First-principles data

formula	space group	theory	result
hexagonal Co3Ni2Ag	P-6m2	EAM (force field)	unit-cell volume 73.50 Å³; number of atoms in the cell 6
rhombohedral Na2NbBiO6	R3	PBEsol	unit-cell volume (hexagonal axes, 30 atoms) 411.6 Å³
orthorhombic GdYFe2O6	Pmc21	PBE+U	unit-cell volume (20 atoms) 234.0 Å³
tetragonal HfSnS4	P-4m2	MACE-MPA-0 (machine-learned potential)	unit-cell volume 132.5 Å³; number of formula units Z 1; volume per atom 22.09 Å³
orthorhombic GaAlAsP	Pmc21	GFN1-xTB (tight binding)	unit-cell volume 177.5 Å³; number of formula units Z 2; volume per atom 22.18 Å³
orthorhombic Sc4SbTe3	Cmmm	r2SCAN+rVV10	unit-cell volume (16 atoms) 403.4 Å³
orthorhombic CaGa2Al	Cmcm	r2SCAN	unit-cell volume 321.9 Å³; number of atoms in the cell 16; volume per atom 20.12 Å³
monoclinic BiSbTi4O11	Cm	HSE06	unit-cell volume (Z = 2) 410.6 Å³
trigonal Sc3TlB5	P-3m1	r2SCAN	unit-cell volume (Z = 2) 222.3 Å³
monoclinic K3NaV2O7	C2/m	r2SCAN	unit-cell volume 417.0 Å³; number of formula units Z 2
Rb3As2Cl9	P-3m1	r2SCAN+rVV10	unit-cell volume 386.7 Å³; number of atoms in the cell 14
tetragonal rubidium hexafluoroniobate(V) (RbNbF6)	I41	PBE	unit-cell volume (32 atoms) 1144 Å³
orthorhombic boron monosulfide (BS)	Fmm2	r2SCAN+D4	unit-cell volume 222.4 Å³; number of atoms in the cell 16; volume per atom 13.90 Å³
orthorhombic CsNC	Amm2	MACE-MPA-0 (machine-learned potential)	unit-cell volume (6 atoms) 160.9 Å³
Gd2Sm7Co6	R-3	PBE+U	unit-cell volume (hexagonal axes, Z = 3) 1050 Å³
tetragonal Zn2SSe	P-4m2	PET-OMAD-S (machine-learned potential)	unit-cell volume 82.96 Å³; number of formula units Z 1; volume per atom 20.74 Å³
orthorhombic ordered YP0.75Sb0.25	Cmmm	PET-OMat-S (machine-learned potential)	unit-cell volume 391.5 Å³; number of atoms in the cell 16; volume per atom 24.47 Å³
trigonal In5AlAs2Sb4	P3m1	r2SCAN	unit-cell volume (12 atoms) 383.2 Å³; volume per atom 31.94 Å³
tetragonal AgAl2AsSe2	I-4m2	r2SCAN+SOC	unit-cell volume 289.0 Å³; number of formula units Z 2; volume per atom 24.09 Å³
tetragonal BaPbSn2O6	I-42m	PBE	unit-cell volume (20 atoms) 287.2 Å³; volume per atom 14.36 Å³
orthorhombic thallous chloride (TlCl)	Cmcm	r2SCAN	unit-cell volume 245.8 Å³; number of formula units Z 4
orthorhombic MoAg2	Immm	r2SCAN+D3(BJ)	unit-cell volume (6 atoms) 97.90 Å³; volume per atom 16.32 Å³
garnet Li3Nd3W2O12	-	r2SCAN	unit-cell volume 1947 Å³; number of atoms in the cell 160
Sr2Rh3Zn	R-3m	SG4	unit-cell volume (hexagonal axes) 336.1 Å³; number of atoms in the cell 18
ZnBe4S5	I-4m2	HSE06	unit-cell volume 307.0 Å³; number of formula units Z 2
orthorhombic Pb3Ge5	C222	PBEsol	unit-cell volume (Z = 2) 373.7 Å³
L12 TmIn3	-	SevenNet-l3i5 (machine-learned potential)	unit-cell volume (Z = 1) 98.51 Å³
ThAsSe	P4/nmm	r2SCAN+rVV10	unit-cell volume (Z = 2) 144.8 Å³
orthorhombic CsBeF3	P212121	r2SCAN	unit-cell volume (Z = 4) 365.1 Å³
orthorhombic Ge5SnSe4Te2	Pmm2	r2SCAN	unit-cell volume (Z = 1) 310.8 Å³
tetragonal Cs2Hg3PbBi4	P4mm	r2SCAN+rVV10	unit-cell volume (10 atoms) 370.7 Å³
Sr2NiIrIn4	Amm2	r2SCAN	unit-cell volume (16 atoms) 381.9 Å³